DFT results

Rh5Zn2SnB2 (space group P4/mbm) | r²SCAN | energy above hull (E_hull) 93 meV/atom | E_coh per atom 4.99 eV/atom | electronic DOS g(EF) 0.23 per eV per atom | unrenormalised electronic heat capacity coefficient 5.4 mJ/(mol K²) | density 9.95 g/cm3 | formation energy with SOC -0.404 eV/atom
SrCl2·2H2O (space group C2/c) | r2SCAN+rVV10 | CV,m at 50 K 36.0 J/(mol K) | CV,m at 100 K 79.2 J/(mol K) | CV,m at 200 K 121.5 J/(mol K) | CV,m at 298 K 142.2 J/(mol K) | CV,m at 600 K 170.1 J/(mol K) | CV,m at 1000 K 187.2 J/(mol K); vs measured: heat capacity = 38.3 cal/(mol K) for SrCl2(H2O)2 (277 to 366 K)
ordered CoAlSi0.5Ge0.5 (space group Imma) | PBEsol+DMFT | coefficient of the T-linear term in the electronic heat capacity 5.463 mJ/(mol K²)
SnB2O3F2 (space group P31m) | r2SCAN+rVV10 | vibrational entropy at 50 K 8.8 J/(mol K) | vibrational entropy at 100 K 31.2 J/(mol K) | vibrational entropy at 200 K 77.6 J/(mol K) | vibrational entropy at 298 K 119.2 J/(mol K) | vibrational entropy at 600 K 221.6 J/(mol K) | vibrational entropy at 1000 K 312.8 J/(mol K)
RuCuO4 (space group P21/c) | PBEsol+DMFT | coefficient of the T-linear term in the electronic heat capacity 20.298 mJ/(mol K²)
BaMn(SeO4)2 (space group R-3) | r2SCAN+U | vibrational entropy at 50 K 30 J/(mol K) | vibrational entropy at 100 K 89 J/(mol K) | vibrational entropy at 200 K 194 J/(mol K) | vibrational entropy at 298 K 277 J/(mol K) | vibrational entropy at 600 K 452 J/(mol K) | vibrational entropy at 1000 K 596 J/(mol K)
Ti6SiC4 (space group P63/mmc), double counting: fixed, bands: r2scan, kelvin: 600 | r2SCAN+DMFT at 600 K with a fixed double counting | magnetic-ion contribution to the states at the poorer edge of the DMFT gap (0 if there is no gap or a wide band sets it) 0.00 % | electronic heat capacity coefficient by DMFT 11.4 mJ/(mol K²)
NbNiAs (space group P-62m) | PBEsol+DMFT | coefficient of the T-linear term in the electronic heat capacity 4.815 mJ/(mol K²)
AgMn3Cr8S16 (space group R3m) | r²SCAN | energy above hull (E_hull) 0.0 meV/atom | E_coh per atom 4.16 eV/atom | electronic DOS g(EF) 0.26 per eV per atom | unrenormalised electronic heat capacity coefficient 17.1 mJ/(mol K²) | density 3.84 g/cm3
CaOsSi (space group P4/nmm) | r²SCAN | energy above hull (E_hull) 0.0 meV/atom | E_coh per atom 5.50 eV/atom | electronic DOS g(EF) 0.38 per eV per atom | unrenormalised electronic heat capacity coefficient 2.64 mJ/(mol K²) | density 7.07 g/cm3 | formation energy with SOC -0.520 eV/atom
DyAgGe (space group P-62m) | r²SCAN | energy above hull (E_hull) 0.0 meV/atom | electronic DOS g(EF) 0.10 per eV per atom | unrenormalised electronic heat capacity coefficient 0.69 mJ/(mol K²) | density 9.27 g/cm3
Sr2MnAsO6 (space group I4/m) | r2SCAN+U | vibrational entropy at 50 K 10 J/(mol K) | vibrational entropy at 100 K 48 J/(mol K) | vibrational entropy at 200 K 133 J/(mol K) | vibrational entropy at 298 K 205 J/(mol K) | vibrational entropy at 600 K 358 J/(mol K) | vibrational entropy at 1000 K 480 J/(mol K)
TiZn (space group P4/mmm) | PBEsol+DMFT | coefficient of the T-linear term in the electronic heat capacity 8.522 mJ/(mol K²)
CrFeB (space group Ima2) | r²SCAN | energy above hull (E_hull) 114 meV/atom | E_coh per atom 4.95 eV/atom | electronic DOS g(EF) 0.37 per eV per atom | unrenormalised electronic heat capacity coefficient 2.61 mJ/(mol K²) | density 7.17 g/cm3
C26H20CoN10S2 (space group C2/m) | r2SCAN+rVV10 | CV,m at 50 K 124 J/(mol K) | CV,m at 100 K 242 J/(mol K) | CV,m at 200 K 407 J/(mol K) | CV,m at 298 K 566 J/(mol K) | CV,m at 600 K 938 J/(mol K) | CV,m at 1000 K 1174 J/(mol K)
Zr3Ni4Si4 (space group Immm) | r2SCAN, quasi-harmonic to first order, at constant pressure, with the electrons' part, if any | r2SCAN-calculated heat capacity Cp at 300 K 249 J/(mol K)
zinc telluride (ZnTe) (space group Cmcm) | r2SCAN+rVV10 | energy above hull (E_hull) 271 meV/atom | E_coh per atom 2.36 eV/atom | electronic DOS g(EF) 0.26 per eV per atom | unrenormalised electronic heat capacity coefficient 1.24 mJ/(mol K²) | density 6.60 g/cm3 | formation energy with SOC -0.257 eV/atom; vs measured: ZnTe (F-43m): cohesive energy = 2.28 eV per atom, density = 5.72 g/cm³, formation enthalpy = -119.3 kJ/mol (298 K)
Ni3CoTe8 (space group C2/m) | r2SCAN+rVV10 | energy above hull (E_hull) 0.0 meV/atom | E_coh per atom 3.55 eV/atom | electronic DOS g(EF) 0.43 per eV per atom | unrenormalised electronic heat capacity coefficient 12.2 mJ/(mol K²) | density 7.65 g/cm3 | formation energy with SOC -0.233 eV/atom
Y2Cu2Ga (space group Immm) | r²SCAN | energy above hull (E_hull) 38 meV/atom | E_coh per atom 4.19 eV/atom | electronic DOS g(EF) 0.61 per eV per atom | unrenormalised electronic heat capacity coefficient 7.15 mJ/(mol K²) | density 6.36 g/cm3
ordered SnTe0.2Se0.8 (space group C2/m) | r2SCAN+rVV10 | energy above hull (E_hull) 40 meV/atom | E_coh per atom 3.46 eV/atom | electronic DOS g(EF) 0.006 per eV per atom | unrenormalised electronic heat capacity coefficient 0.026 mJ/(mol K²) | density 6.21 g/cm3 | formation energy with SOC -0.388 eV/atom
Ba2SrMg9 (space group R-3m) | r²SCAN | energy above hull (E_hull) 31 meV/atom | E_coh per atom 1.83 eV/atom | electronic DOS g(EF) 0.74 per eV per atom | unrenormalised electronic heat capacity coefficient 20.9 mJ/(mol K²) | density 2.59 g/cm3
VZrS2Se2 (space group C2/m) | PBEsol+DMFT | coefficient of the T-linear term in the electronic heat capacity 25.212 mJ/(mol K²)
MgCrBO4 (space group Pnma) | r2SCAN+U | CV,m at 50 K 4.2 J/(mol K) | CV,m at 100 K 24.5 J/(mol K) | CV,m at 200 K 73.5 J/(mol K) | CV,m at 298 K 107.8 J/(mol K) | CV,m at 600 K 151.2 J/(mol K) | CV,m at 1000 K 165.2 J/(mol K)
ZrSiN2O (space group Cc) | GGA-PBEsol | lowest zone-centre optic mode frequency (negative when imaginary) 119.2 1/cm | mean electronic dielectric constant ε∞ 4.402 | average linear thermal expansion coefficient at 300 K -1.132 ×10⁻⁶ K⁻¹ | mode-averaged Grüneisen parameter at T = 300 K -0.236 | heat capacity at 300 K under constant pressure 82.85 J/(mol K) | entropy S at T = 298.15 K 78.95 J/(mol K)